hexagonal nickel niobium phosphide NiNbP<sub>2</sub> (11-20) surface [P6<sub>3</sub>/mmc, #194], t<sub>film</sub> = 8.4 Å by vdW-DF2 -> vacuum work function 4.84 eV
tetragonal intermetallic FeRh<sub>2</sub>Cd (1 0 3) surface [P4/mmm, #123] by DFT (r2SCAN) -> vacuum work function 4.36 eV
intermetallic Cr<sub>2</sub>Mn, (0001) slab, ~12 Å thick ({111} of the parent cubic lattice) by PBEsol+SOC -> vacuum work function 4.09 eV
orthorhombic Ni<sub>2</sub>Te<sub>4</sub>Br (0 1 0) surface [Cmcm, #63] by r²SCAN+rVV10 -> vacuum work function 4.81 eV
1T-LiTiS<sub>2</sub> (10-10) surface, outermost layer S, subsurface LiTi by DFT (r2SCAN) -> vacuum work function 4.63 eV
trigonal intermetallic Mn<sub>3</sub>CoPd<sub>2</sub> (10-12) surface [P-3m1, #164] by DFT (r2SCAN) -> vacuum work function 4.32 eV
YSc2Pd4Zn [R-3m], (11-20) surface, 4.6 Å film by DFT-PBEsol -> vacuum work function 3.47 eV
La5RuSn2 [Pbam], (110) surface, ending in half a plane of La over La by DFT (r2SCAN) -> vacuum work function 2.53 eV
trigonal Sc<sub>3</sub>AsS<sub>2</sub> (01-12) surface [P-3m1, #164] by DFT (r2SCAN) -> vacuum work function 3.07 eV
orthorhombic ScHf<sub>2</sub>NbC<sub>3</sub>N (2 1 0) surface [Pmma, #51] by DFT (r2SCAN) -> vacuum work function 3.46 eV
LaTaSi3, (11-20) film, about 9 Å thick (on the ordered crystal's own axes), with Ga for the outermost Si by hybrid DFT (HSE06) -> vacuum work function 4.31 eV
triclinic intermetallic Pt<sub>4</sub>Cu<sub>5</sub>Al (1 0 0) surface [P-1, #2], t<sub>film</sub> = 8.4 Å by r²SCAN+SOC -> vacuum work function 4.87 eV
tetragonal intermetallic BaGa<sub>2</sub>Al<sub>2</sub> (0 0 1) surface [I4/mmm, #139] by DFT (r2SCAN) -> vacuum work function 2.05 eV
hexagonal intermetallic Sr<sub>2</sub>Pt<sub>3</sub>In<sub>4</sub> (11-20) surface [P-62m, #189], outermost layer half a plane of In, subsurface Sr<sub>2</sub>In by DFT (r2SCAN) -> vacuum work function 3.50 eV
D022 TaNi<sub>3</sub> (1 0 1) surface, outermost layer Ni, subsurface Ta by DFT (r2SCAN) -> vacuum work function 4.70 eV
Ti2NbSn [Fm-3m], (331) surface by DFT-PBEsol -> vacuum work function 4.24 eV
cubic intermetallic ScMgZn<sub>2</sub> (1 1 0) surface [Fm-3m, #225] by DFT (r2SCAN) -> vacuum work function 4.09 eV
orthorhombic strontium indium arsenide Sr<sub>2</sub>InAs<sub>2</sub> (1 0 0) surface [Cmc2<sub>1</sub>, #36], t<sub>film</sub> = 4.3 Å by hybrid DFT (HSE06) (remark: doubtful: this k-mesh is coarse for a metal) -> vacuum work function 3.47 eV
tetragonal tantalum germanide Ta<sub>5</sub>Ge<sub>3</sub> (1 0 1) surface [I4/mcm, #140] by DFT (r2SCAN) -> vacuum work function 4.22 eV
WTaAs3 [C2/m], (100) surface, 22.1 Å film by DFT (r2SCAN) -> vacuum work function 4.95 eV
Zn2SnSb2 [Cmcm], (130) surface by r²SCAN+rVV10 -> vacuum work function 4.15 eV
NiRhF6 [R-3], (0001) surface, ending in Ni over 3 F by DFT (r2SCAN) -> vacuum work function 8.40 eV
rhombohedral intermetallic Ba<sub>4</sub>Zn<sub>2</sub>In (11-20) surface [R-3m, #166], t<sub>film</sub> = 8.6 Å by HISS -> vacuum work function 2.51 eV
tetragonal calcium manganese copper germanide Ca<sub>2</sub>Mn<sub>3</sub>CuGe<sub>4</sub> (1 0 0) surface [P-4m2, #115], outermost layer CaMn<sub>2</sub>Ge<sub>2</sub>, subsurface CaMnCuGe<sub>2</sub> by DFT (r2SCAN) -> vacuum work function 3.96 eV
Li2Hg [P6222], (10-11) surface by DFT (r2SCAN) -> vacuum work function 2.77 eV
monoclinic iron germanide Fe<sub>3</sub>Ge<sub>4</sub> (3 1 -2) surface [C2/m, #12], outermost layer Ge, subsurface Fe by DFT (r2SCAN) -> vacuum work function 4.47 eV
Zr5NiSb3 [P63/mcm], (21-30) surface, no spin by DFT (r2SCAN) -> vacuum work function 4.01 eV
orthorhombic intermetallic MgRh<sub>2</sub>PdBi<sub>2</sub> (1 1 1) surface [Cmmm, #65] by DFT (r2SCAN) -> vacuum work function 4.01 eV
tetragonal intermetallic HfRh<sub>4</sub>Zn<sub>2</sub>Ga (1 0 0) surface [P4/mmm, #123], outermost layer Rh<sub>2</sub>ZnGa, subsurface HfRh<sub>2</sub>Zn by DFT (r2SCAN) -> vacuum work function 4.64 eV
Heusler YPd<sub>2</sub>In (1 1 1) surface, outermost layer Pd, subsurface Y by DFT (r2SCAN) -> vacuum work function 3.83 eV
hexagonal barium strontium arsenide BaSrAs<sub>2</sub> (11-20) surface [P-62m, #189], outermost layer half a plane of Sr, subsurface 2 Sr by r²SCAN+rVV10 -> vacuum work function 2.32 eV
hexagonal Mn (0001) surface [P6<sub>3</sub>/mmc, #194], t<sub>film</sub> = 5.9 Å by DFT (r2SCAN) -> vacuum work function 5.19 eV; vs lab value: Mn (I-43m): work function = 3.9 eV (polycrystal, preferred literature value)